orthorhombic Al<sub>5</sub>Ti<sub>3</sub> in Fmm2 by SCAN -> cell volume (Z = 4) 519.7 Å³, volume per atom 16.24 Å³
orthorhombic CuPt<sub>2</sub>Y<sub>2</sub> in Immm by r2SCAN -> cell volume V (Z = 2) 200.8 Å³
rhombohedral perovskite lanthanum cobaltite by PBEsol -> volume of the conventional unit cell (hexagonal axes) 324.0 Å³, number of atoms in the cell 30, volume per atom 10.80 Å³
trigonal C<sub>3</sub>Si<sub>5</sub> in P3m1 by GFN1-xTB (tight binding) -> volume of the unit cell (8 atoms) 109.7 Å³
trigonal PtTi<sub>2</sub>Se<sub>2</sub>Te<sub>4</sub> in P3m1 by rev-vdW-DF2 -> volume of the conventional unit cell (9 atoms) 226.2 Å³
tetragonal Ru<sub>4</sub>CaB<sub>4</sub> in P4<sub>2</sub>/n by PBE -> unit cell volume 224.6 Å³, number of formula units Z 2
rock-salt NbC in Fm-3m by optB88-vdW -> unit-cell volume (Z = 4) 91.92 Å³
Na2BaBi3ReO13 in P-3 by vdW-DF-cx -> cell volume 629.2 Å³, number of formula units Z 2
SrAl2TiO6 in I-42m by r2SCAN -> cell volume 197.8 Å³, number of formula units Z 2, volume per atom 9.889 Å³
rhombohedral GaZnAsS in R3m by PET-MAD-S 1.6 (machine-learned potential) -> cell volume V (hexagonal axes) 256.4 Å³, number of formula units Z 3
Co5Pd2Ni5 in C2/m by PET-OMat-S (machine-learned potential) -> volume of the conventional unit cell 279.0 Å³, number of formula units Z 2
tetragonal Yb<sub>4</sub>GdO<sub>5</sub> in I4/mmm by r2SCAN -> cell volume V (Z = 2) 275.0 Å³, volume per atom 13.75 Å³
orthorhombic tungsten sulfoselenide in Imm2 by HSE06+D3 -> unit cell volume (Z = 8) 458.6 Å³
tetragonal Al<sub>2</sub>BiLaO<sub>6</sub> in I-42m by PBEsol -> volume of the conventional unit cell 214.7 Å³, number of formula units Z 2
tetragonal BiSr<sub>2</sub>LiO in P4/mmm by PBEsol -> cell volume V 116.9 Å³, number of atoms in the cell 5
hexagonal Mg<sub>2</sub>RbCsCl<sub>6</sub> in P-6m2 by PBE -> conventional cell volume 292.5 Å³, number of formula units Z 1